Q: What does r2SCAN+rVV10 give for elpasolite cesium sodium indium chloride?
A: The E(VB) − E(VB−1) is 0.00 eV.

Q: What does r2SCAN meta-GGA give for ordered MgHf$_{0.5}$Zr$_{0.5}$ (No. 11)?
A: The volume per atom is 23.2 Å³ per atom.

Q: What does r2SCAN+rVV10 with HSE06 band edges give for an iodine substitutional on tellurium in zinc telluride (No. 186) (Wyckoff 2b, x = 1/3, y = 2/3, z = 0.84, at the chemical potential limit most favourable to the defect) (remark: further charges may be stable)?
A: The ΔE$_f$(q = +1) with the Fermi energy at the VBM is -0.42 eV and the ΔE$_f$(q = -1) with the Fermi energy at the VBM is 4.07 eV.

Task: estimate the GGA-PBEsol result for Hf$_2$BeB (No. 38).
Answer: magnetic moment 0.00 Bohr magnetons per atom